Calculated properties

Calculations on Nd2NiMnO6 double perovskite with PBEsol, quasi-harmonic to first order yield a direction-averaged linear CTE at 300 K from PBEsol of 6.8 ×10⁻⁶ K⁻¹, a mean linear CTE (300–1000 K, PBEsol) of 8.3 ×10⁻⁶ K⁻¹, an average Grüneisen parameter at 300 K (PBEsol) of 1.19 and a (∂P/∂T)_V at 300 K from PBEsol of 3.54 MPa/K.